Simulation summary

YCo₉Ge₄ [I4/mcm, no. 140]
functional: r²SCAN
Y 4d electron count per atom (filled states): 2.1
mean energy of the filled yttrium 4d states measured from the Fermi level: -2.77 eV
Co 3d electron count per atom (filled states): 7.9
mean energy of the filled cobalt 3d states measured from the Fermi level: -2.36 eV
Ge 4s electron count per atom (filled states): 1.4
mean energy of the filled germanium 4s states measured from the Fermi level: -9.75 eV